Calculated properties

Q: What does LDA give for PbSn₂Cd₃As₃Sb₃ in Cm?
A: The unit-cell volume is 740.0 Å³ and the number of atoms in the cell is 24.

Q: What does HSE06 give for TaPd2Cu in I4/mmm?
A: The unit-cell volume (8 atoms) is 116.2 Å³.

Q: What does PBEsol give for Sc2CuSn in P4/mmm?
A: The unit-cell volume is 76.65 Å³ and the number of formula units Z is 1.

Q: What does SCAN+rVV10 give for AlIrTaLi in F4̄3m?
A: The unit-cell volume (Z = 4) is 224.2 Å³.

Q: What does r2SCAN give for VO2 in Pbca?
A: The unit-cell volume (Z = 8) is 244.3 Å³.

Task: estimate the PET-OMat-S (machine-learned potential) result for SnNi₂Sb in Pbcm.
Answer: unit-cell volume 278.2 Å³ and number of formula units Z 4

Task: estimate the HSE06+D3(BJ) result for Pt₂TiS₅Se in P3m1.
Answer: unit-cell volume 162.5 Å³, number of atoms in the cell 9 and volume per atom 18.05 Å³

Task: estimate the MEAM (force field) result for NiPt₅ in Cmmm.
Answer: unit-cell volume (Z = 2) 173.0 Å³

Task: estimate the r2SCAN result for Mg₂K₂AsSb in P4mm.
Answer: unit-cell volume 176.0 Å³ and number of formula units Z 1

Q: What does PBEsol give for Au₆GeBi₂ in P3̄m1?
A: The unit-cell volume (9 atoms) is 181.6 Å³.

Q: What does PBE give for Sn₂Ga₇Mn₂Mg in C2/c?
A: The unit-cell volume (48 atoms) is 880.3 Å³.

Task: estimate the vdW-DF3-opt2 result for jeppeite (Ti₆K₂O₁₃).
Answer: unit-cell volume (Z = 2) 532.6 Å³ and volume per atom 12.68 Å³

Q: What does vdW-DF-cx give for CoNi2InSb in P3m1?
A: The unit-cell volume is 76.36 Å³ and the number of formula units Z is 1.

Q: What does r2SCAN+D3(BJ) give for SbScS2Te in Cm?
A: The unit-cell volume is 517.3 Å³ and the number of formula units Z is 4.

Q: What does HSE06+D3(BJ) give for MgSb₂F₁₂ in P1̄?
A: The unit-cell volume is 201.6 Å³ and the number of atoms in the cell is 15.

Q: What does PBEsol give for AlGaBSb₃ in Cm?
A: The unit-cell volume is 297.2 Å³ and the number of formula units Z is 2.

Q: What does r2SCAN give for LaB3O6 in C2/c?
A: The unit-cell volume is 422.0 Å³, the number of atoms in the cell is 40 and the volume per atom is 10.55 Å³.

Task: estimate the r2SCAN result for PdAs₂H in Pmna.
Answer: unit-cell volume (8 atoms) 121.0 Å³

Task: estimate the r2SCAN result for WNb₁₁LaO₂₉ in Cm.
Answer: unit-cell volume 1162 Å³ and number of formula units Z 2

Q: What does LDA give for BiPdEr in F4̄3m?
A: The unit-cell volume (12 atoms) is 276.5 Å³.

Q: What does r2SCAN+D3(BJ) give for Rb2NbO3F in I4mm?
A: The unit-cell volume is 228.6 Å³ and the number of atoms in the cell is 14.

Task: estimate the r2SCAN result for OsZr₂Si₂ in P4/mbm.
Answer: unit-cell volume (Z = 2) 166.6 Å³

Q: What does PBEsol give for inverse Heusler NiMn₂Si (remark: not the ground state)?
A: The unit-cell volume (16 atoms) is 175.8 Å³ and the volume per atom is 10.99 Å³.

Q: What does PBEsol give for La2CCl in R-3m?
A: The unit-cell volume (hexagonal axes) is 272.0 Å³, the number of atoms in the cell is 12 and the volume per atom is 22.67 Å³.

Task: estimate the SevenNet-0 (machine-learned potential) result for Al₃Ga₂AgMg₃ in P6̄2m.
Answer: unit-cell volume (9 atoms) 169.7 Å³ and volume per atom 18.86 Å³

Task: estimate the PBEsol result for Nb₂TaP₃ in I4/mmm.
Answer: unit-cell volume 190.2 Å³ and number of atoms in the cell 12

Q: What does r2SCAN+rVV10 give for Al₂CoMn₂Fe in I4/mmm?
A: The unit-cell volume (Z = 4) is 306.6 Å³.

Task: estimate the r2SCAN+rVV10 result for Fe₂Cs₄O₅ in C2.
Answer: unit-cell volume (Z = 2) 477.6 Å³

Task: estimate the Stillinger-Weber (force field) result for Zn₃S₂Te in I4̄m2.
Answer: unit-cell volume 273.7 Å³, number of formula units Z 2 and volume per atom 22.81 Å³

Q: What does PBEsol give for VTa₃Se₁₀ in Amm2?
A: The unit-cell volume (28 atoms) is 872.5 Å³.

Task: estimate the PET-MAD-S 1.6 (machine-learned potential) result for cotunnite-type CaF₂.
Answer: unit-cell volume 147.7 Å³, number of formula units Z 4 and volume per atom 12.30 Å³

Q: What does r2SCAN give for Ga₃Ag₅Mg₂ in C2/c?
A: The unit-cell volume is 702.8 Å³ and the number of atoms in the cell is 40.